{"compound": "dimerized H₂N–Si(NH)–Si–NH₂ surface strained by +1%", "method": "DFT (PBE)", "sum of the strain and steric energies [eV per dimer]": 0.99, "ionization energy (IE) [eV]": 3.28}
{"compound": "surface made up of H₂N–Si–NH–Si–Br dimers", "method": "DFT (PBE)", "sum of the strain and steric energies [eV per dimer]": 0.39, "ionization energy (IE) [eV]": 4.70}